Calculated properties

* alpha-caustic soda, hole carriers: r2SCAN + spin-orbit coupling Seebeck coefficient at 900 K (doping 1e+18 per cm³) 883 μV/K, Seebeck coefficient at 900 K (doping 1e+19 per cm³) 685 μV/K, Seebeck coefficient at 900 K (doping 1e+20 per cm³) 487 μV/K, Seebeck coefficient at 900 K (doping 1e+21 per cm³) 291 μV/K
* monoclinic BiSb3S6 (#11), mobile electrons: r2SCAN + spin-orbit coupling (remark: The undoped crystal's own electrons and holes change the coefficient by 10 μV/K or more up to 10¹⁸ per cm³ at 900 K, and the second set's often at heavier doping and lower temperature too. Those values hang on the gap, and on giving electrons and holes the same relaxation time. r2SCAN usually makes a gap too narrow. HSE06 gives these bands a gap of 1.24 eV) Seebeck coefficient at 900 K (doping 1e+18 per cm³) -461 μV/K, Seebeck coefficient at 900 K (doping 1e+19 per cm³) -371 μV/K, Seebeck coefficient at 900 K (doping 1e+20 per cm³) -186 μV/K, Seebeck coefficient at 900 K (doping 1e+21 per cm³) -54 μV/K
* cubic potassium calcium trichloride, mobile electrons: r2SCAN + spin-orbit coupling Seebeck coefficient at 900 K (doping 1e+18 per cm³) -540 μV/K, Seebeck coefficient at 900 K (doping 1e+19 per cm³) -343 μV/K, Seebeck coefficient at 900 K (doping 1e+20 per cm³) -161 μV/K
* NaTl-type lithium aluminide, hole carriers: HSE06 + spin-orbit coupling Seebeck coefficient at 900 K (doping 1e+18 per cm³) -22 μV/K, Seebeck coefficient at 900 K (doping 1e+19 per cm³) -21 μV/K, Seebeck coefficient at 900 K (doping 1e+20 per cm³) -15 μV/K, Seebeck coefficient at 900 K (doping 1e+21 per cm³) 35 μV/K
* trigonal SnAs4Te7 (#164), hole carriers: HSE06 + spin-orbit coupling Seebeck coefficient at 900 K (doping 1e+19 per cm³) 38 μV/K, Seebeck coefficient at 900 K (doping 1e+20 per cm³) 163 μV/K
* SrBiF5 (C2/c), holes: r2SCAN + spin-orbit coupling Seebeck coefficient at 900 K (doping 1e+18 per cm³) 729 μV/K, Seebeck coefficient at 900 K (doping 1e+19 per cm³) 531 μV/K, Seebeck coefficient at 900 K (doping 1e+20 per cm³) 333 μV/K, Seebeck coefficient at 900 K (doping 1e+21 per cm³) 139 μV/K
* triclinic Cd(C2H6OS)2(SCN)2 (#2), mobile electrons: HSE06 + spin-orbit coupling Seebeck coefficient at 900 K (doping 1e+18 per cm³) -768 μV/K, Seebeck coefficient at 900 K (doping 1e+19 per cm³) -570 μV/K, Seebeck coefficient at 900 K (doping 1e+20 per cm³) -371 μV/K, Seebeck coefficient at 900 K (doping 1e+21 per cm³) -170 μV/K
* orthorhombic AgScHfS4 (#74), mobile electrons: r2SCAN + spin-orbit coupling (remark: The undoped crystal's own electrons and holes change the coefficient by 10 μV/K or more up to 10¹⁸ per cm³ at 900 K, and the second set's often at heavier doping and lower temperature too. Those values hang on the gap, and on giving electrons and holes the same relaxation time. r2SCAN usually makes a gap too narrow. HSE06 gives these bands a gap of 1.55 eV) Seebeck coefficient at 900 K (doping 1e+18 per cm³) -576 μV/K, Seebeck coefficient at 900 K (doping 1e+19 per cm³) -432 μV/K, Seebeck coefficient at 900 K (doping 1e+20 per cm³) -253 μV/K, Seebeck coefficient at 900 K (doping 1e+21 per cm³) -117 μV/K
* orthorhombic Ba2OI2 (#72), mobile electrons: HSE06 + spin-orbit coupling Seebeck coefficient at 900 K (doping 1e+18 per cm³) -555 μV/K, Seebeck coefficient at 900 K (doping 1e+19 per cm³) -358 μV/K, Seebeck coefficient at 900 K (doping 1e+20 per cm³) -173 μV/K
* monoclinic Ba2Hf3O8 (#12), mobile electrons: HSE06 + spin-orbit coupling Seebeck coefficient at 900 K (doping 1e+18 per cm³) -688 μV/K, Seebeck coefficient at 900 K (doping 1e+19 per cm³) -491 μV/K, Seebeck coefficient at 900 K (doping 1e+20 per cm³) -300 μV/K, Seebeck coefficient at 900 K (doping 1e+21 per cm³) -140 μV/K
* YRhTeO6 (P-31c), electrons: r2SCAN + spin-orbit coupling (remark: The electrons are so heavy that they may hop rather than move in bands, which the calculation assumes) Seebeck coefficient at 900 K (doping 1e+18 per cm³) -848 μV/K, Seebeck coefficient at 900 K (doping 1e+19 per cm³) -650 μV/K, Seebeck coefficient at 900 K (doping 1e+20 per cm³) -451 μV/K, Seebeck coefficient at 900 K (doping 1e+21 per cm³) -252 μV/K
* monoclinic KSeO2F (potassium fluoroselenite) (#11), hole carriers: HSE06 + spin-orbit coupling Seebeck coefficient at 900 K (doping 1e+18 per cm³) 810 μV/K, Seebeck coefficient at 900 K (doping 1e+19 per cm³) 612 μV/K, Seebeck coefficient at 900 K (doping 1e+20 per cm³) 414 μV/K, Seebeck coefficient at 900 K (doping 1e+21 per cm³) 217 μV/K
* BaGe4O9 (P321), electrons: HSE06 + spin-orbit coupling Seebeck coefficient at 900 K (doping 1e+18 per cm³) -514 μV/K, Seebeck coefficient at 900 K (doping 1e+19 per cm³) -318 μV/K, Seebeck coefficient at 900 K (doping 1e+20 per cm³) -142 μV/K
* orthorhombic YIrGe2 (#71), mobile electrons: r2SCAN + spin-orbit coupling (remark: The undoped crystal's own electrons and holes change the coefficient by 10 μV/K or more up to 10²⁰ per cm³ at 300 K, up to 10²¹ at 600 K and up to 10²¹ at 900 K, and the second set's often at heavier doping and lower temperature too. Those values hang on the overlap, and on giving electrons and holes the same relaxation time. HSE06 gives these bands no gap) Seebeck coefficient at 900 K (doping 1e+18 per cm³) -11 μV/K, Seebeck coefficient at 900 K (doping 1e+19 per cm³) -11 μV/K, Seebeck coefficient at 900 K (doping 1e+20 per cm³) -11 μV/K, Seebeck coefficient at 900 K (doping 1e+21 per cm³) -10 μV/K
* monoclinic Li6AsS5I (#9), mobile electrons: HSE06 + spin-orbit coupling Seebeck coefficient at 900 K (doping 1e+18 per cm³) -500 μV/K, Seebeck coefficient at 900 K (doping 1e+19 per cm³) -304 μV/K, Seebeck coefficient at 900 K (doping 1e+20 per cm³) -131 μV/K
* HfB2O5 (P21/c), electrons: HSE06 + spin-orbit coupling Seebeck coefficient at 900 K (doping 1e+18 per cm³) -766 μV/K, Seebeck coefficient at 900 K (doping 1e+19 per cm³) -568 μV/K, Seebeck coefficient at 900 K (doping 1e+20 per cm³) -371 μV/K, Seebeck coefficient at 900 K (doping 1e+21 per cm³) -184 μV/K